Simulation summary

r2SCAN gives tetragonal Zn₃Pd₄La₂Ge (P4̄m2) a real part of the dielectric function at 633 nm of -6.9 and an ε2 at 633 nm of 16. r2SCAN gives rhombohedral CuPt₂Rh (R3̄m) a real part of the dielectric function at 633 nm of -19 and an ε2 at 633 nm of 22. r2SCAN gives rhombohedral Ni₃Ge₂S₂ (R3̄m) a real part of the dielectric function at 633 nm of 1.4 and an ε2 at 633 nm of 20. r2SCAN gives millerite (NiS) (R3m) a real part of the dielectric function at 633 nm of -2.7 and an ε2 at 633 nm of 20. r2SCAN predicts that tetragonal ZnNb₄Ge (P4/mcc) has a real part of the dielectric function at 633 nm of 0.37 and an ε2 at 633 nm of 28. r2SCAN predicts that tetragonal CuNi₃La₂Si₄ (P4̄m2) has a real part of the dielectric function at 633 nm of -0.37 and an ε2 at 633 nm of 12. r2SCAN gives tetragonal Ru₂TiHf (P4/mmm) a real part of the dielectric function at 633 nm of 19 and an ε2 at 633 nm of 32. r2SCAN gives Ni3InAs (Pbcm) a real part of the dielectric function at 633 nm of -3.4 and an ε2 at 633 nm of 15. r2SCAN gives Sr2PtSi3 (P6/mmm) a real part of the dielectric function at 633 nm of 5.0 and an ε2 at 633 nm of 7.6. r2SCAN predicts that tetragonal In₄ScBa₃ (P4/mmm) has a real part of the dielectric function at 633 nm of -6.6 and an ε2 at 633 nm of 12. r2SCAN predicts that orthorhombic Al₂Cr (Cmcm) has a real part of the dielectric function at 633 nm of 7.3 and an ε2 at 633 nm of 23. r2SCAN gives cubic Ru₃ScC (Pm3̄m) a real part of the dielectric function at 633 nm of 18 and an ε2 at 633 nm of 14. r2SCAN gives cubic Ir₂Zr₄N (Fd3̄m) a real part of the dielectric function at 633 nm of 5.2 and an ε2 at 633 nm of 18. r2SCAN gives hexagonal IrRh₂Mg₃Y₃ (P6̄2m) a real part of the dielectric function at 633 nm of -4.0 and an ε2 at 633 nm of 21. r2SCAN predicts that orthorhombic CuSe₂ (Pnnm) has a real part of the dielectric function at 633 nm of 4.1 and an ε2 at 633 nm of 6.0. r2SCAN gives tetragonal Pd₅MgAs (P4/mmm) a real part of the dielectric function at 633 nm of -7.5 and an ε2 at 633 nm of 24. r2SCAN predicts that Y4InGa12 (Im-3m) has a real part of the dielectric function at 633 nm of -15 and an ε2 at 633 nm of 36. r2SCAN gives orthorhombic In₃Zn₅La₂ (Ibam) a real part of the dielectric function at 633 nm of -2.3 and an ε2 at 633 nm of 24. r2SCAN gives Sr2Mg4GaSn3 (P-4m2) a real part of the dielectric function at 633 nm of 9.8 and an ε2 at 633 nm of 13. r2SCAN gives rhombohedral Rh₃PdTe₆ (R3) a real part of the dielectric function at 633 nm of 5.4 and an ε2 at 633 nm of 20. r2SCAN predicts that CaIr3Si2 (Imma) has an ε2 at 633 nm of 11. r2SCAN gives orthorhombic Ir₃Ru₃Nb₂ (Pmmm) a real part of the dielectric function at 633 nm of 11 and an ε2 at 633 nm of 35. r2SCAN gives tetragonal AuYSb₂ (P4/nmm) a real part of the dielectric function at 633 nm of 3.5 and an ε2 at 633 nm of 25. r2SCAN gives Heusler InPd₂Lu (Fm3̄m) a real part of the dielectric function at 633 nm of -9.3 and an ε2 at 633 nm of 5.7. r2SCAN gives Cu3Ag (P4/mmm) a real part of the dielectric function at 633 nm of -11 and an ε2 at 633 nm of 6.1. r2SCAN predicts that tetragonal Zn₄HfMg₃ (I4/mmm) has a real part of the dielectric function at 633 nm of -6.7 and an ε2 at 633 nm of 24. r2SCAN predicts that orthorhombic Zn₂Mg₅Sr (Immm) has a real part of the dielectric function at 633 nm of -16 and an ε2 at 633 nm of 16. r2SCAN predicts that CaLaMgZn (F-43m) has a real part of the dielectric function at 633 nm of -4.6 and an ε2 at 633 nm of 20. r2SCAN predicts that orthorhombic Al₄Ni₂ScY (Amm2) has a real part of the dielectric function at 633 nm of -2.1 and an ε2 at 633 nm of 19. r2SCAN predicts that orthorhombic Ni₃Hf₂Si₄ (Cmce) has a real part of the dielectric function at 633 nm of 4.5 and an ε2 at 633 nm of 18. r2SCAN predicts that La8RuPd2C (P2/m) has a real part of the dielectric function at 633 nm of 0.77 and an ε2 at 633 nm of 15. r2SCAN+rVV10 gives Ba3AsBr2 (Immm) a real part of the dielectric function at 633 nm of 4.0 and an ε2 at 633 nm of 1.3.